r2SCAN run on YB6 [Pm-3m] finished: unit cell volume = 68.42 Å³, number of formula units Z = 1